{"compound": "Sn4STe3", "space_group": "R-3m", "method": "r²SCAN", "cell volume (hexagonal axes, 24 atoms) [Å³]": 723.7, "volume per atom [Å³]": 30.15}